First-principles data

compound, space group, theory, result
Bi₂InSbTe₆, "Imm2, no. 44", DFT-PBEsol, unit cell volume 629.4 Å³; number of atoms in the cell 20
Mo₂AuC, "R3m, no. 160", optPBE-vdW, "unit cell volume (hexagonal axes, 12 atoms) 170.1 Å³"
Al₂TeS, "P4/mmm, no. 123", DFT-r2SCAN, unit cell volume 85.82 Å³; number of formula units Z 1
PbYO₂Cl, "I4mm, no. 107", DFT-r2SCAN, unit cell volume (10 atoms) 195.3 Å³; volume per atom 19.53 Å³
CsLiZnO2, P3m1, WC, unit cell volume (Z = 1) 72.56 Å³; volume per atom 14.51 Å³
C₁₆H₁₈Cl₂N₂OZn, "P1̄, no. 2", r2SCAN+rVV10, unit cell volume (80 atoms) 821.6 Å³
wurtzite ZnS, P63mc, DFT (LDA), unit cell volume 76.18 Å³; number of formula units Z 2
alpha-Zn2V2O7, C2/c, DFT-r2SCAN, unit cell volume 579.5 Å³; number of formula units Z 4
V₂WMo₂C₅, "R3̄m, no. 166", DFT-PBEsol, "unit cell volume (hexagonal axes, 30 atoms) 289.5 Å³; volume per atom 9.649 Å³"
AgInSn, "F4̄3m, no. 216", PBE+D3(BJ), unit cell volume 309.7 Å³; number of atoms in the cell 12
B₄N₂PAs, "R3m, no. 160", PET-MAD-S 1.6 (machine-learned potential), "unit cell volume (hexagonal axes, Z = 3) 220.7 Å³"
NiGeO₂, "P1, no. 1", r2SCAN+U, unit cell volume (8 atoms) 100.5 Å³
CsCdAuS₂, "Cmme, no. 67", r2SCAN+D4, unit cell volume (20 atoms) 562.6 Å³
Al₄NP₂Bi, "P4̄m2, no. 115", DFT-HSE06, unit cell volume (Z = 1) 155.1 Å³
SC16 GaAs, -, DFT-r2SCAN, unit cell volume 337.3 Å³; number of formula units Z 8
SnSi₁₁, "R3, no. 146", PET-OMat-S (machine-learned potential), unit cell volume (hexagonal axes) 772.8 Å³; number of formula units Z 3; volume per atom 21.47 Å³